We ran PET-OMat-S (machine-learned potential) on Ta2TiNb3 in R-3m and found that its cell volume V (hexagonal axes, Z = 3) is 331.3 Å³.
When ZnSeF in C2 is calculated with r2SCAN, the cell volume V is 252.2 Å³ and the number of atoms in the cell is 12.
When CoNi2Al4 in P4/mmm is calculated with r2SCAN, the cell volume V is 91.14 Å³ and the number of formula units Z is 1.
When GaSe in C2/m is calculated with vdW-DF-cx, the cell volume V (24 atoms) is 587.8 Å³.
When TlGdS2 in R-3m is calculated with r2SCAN, the cell volume V (hexagonal axes, 12 atoms) is 321.7 Å³ and the volume per atom is 26.81 Å³.
We ran PBE on Ba2NbPbO6 in P4/mmm and found that its cell volume V is 159.8 Å³, its number of atoms in the cell is 10 and its volume per atom is 15.98 Å³.
We ran BLYP on YAg in Pm-3m and found that its cell volume V is 50.44 Å³ and its number of atoms in the cell is 2.
We ran HSE06 on ZnCo2F6 in P42/mnm and found that its cell volume V (18 atoms) is 212.4 Å³.
When KNiZr2F11 in P-1 is calculated with PBE+U, the cell volume V (15 atoms) is 225.8 Å³.
When Mg3Hf2O7 in Cmc21 is calculated with r2SCAN, the cell volume V (48 atoms) is 535.3 Å³.
We ran r2SCAN on ThCu2Sn in P63/mmc and found that its cell volume V is 159.4 Å³ and its number of formula units Z is 2.
When MnSbO4 in Cmmm is calculated with r²SCAN+rVV10, the cell volume V (12 atoms) is 134.4 Å³ and the volume per atom is 11.20 Å³.
We ran r2SCAN on K2CeSi3O9 in P63/m and found that its cell volume V is 456.3 Å³ and its number of formula units Z is 2.
When In4GeS4 in Pa-3 is calculated with HSE06, the cell volume V (Z = 8) is 1881 Å³.
We ran PBEsol+D3(BJ) on Ba2N in P4/nmm and found that its cell volume V (Z = 2) is 240.1 Å³ and its volume per atom is 40.02 Å³.
We ran MACE-MPA-0 (machine-learned potential) on PbSb2O6 in R-3m and found that its cell volume V (hexagonal axes) is 1098 Å³ and its number of atoms in the cell is 81.
When LuYAl2O6 in P4/mmm is calculated with PBE, the cell volume V (10 atoms) is 100.4 Å³.
We ran r²SCAN-L on TaSi2 in Cmcm and found that its cell volume V is 180.7 Å³, its number of formula units Z is 4 and its volume per atom is 15.06 Å³.
We ran PBEsol on KAuSe in Cmcm and found that its cell volume V is 349.9 Å³ and its number of formula units Z is 4.
We ran PBEsol on Sr2AlBiO6 in P4/mmm and found that its cell volume V is 129.2 Å³ and its number of atoms in the cell is 10.
We ran SevenNet-l3i5 (machine-learned potential) on SbTlF6 in R-3 and found that its cell volume V (hexagonal axes) is 551.9 Å³ and its number of atoms in the cell is 24.
We ran r²SCAN+U on LiCeIn2Br6 in P21/c and found that its cell volume V is 653.0 Å³, its number of atoms in the cell is 20 and its volume per atom is 32.65 Å³.
When K2TiRuC6 in Fm-3m is calculated with PBEsol, the cell volume V (40 atoms) is 540.7 Å³ and the volume per atom is 13.52 Å³.
When Al2BiSb in I-42d is calculated with r²SCAN+rVV10, the cell volume V is 487.4 Å³ and the number of atoms in the cell is 16.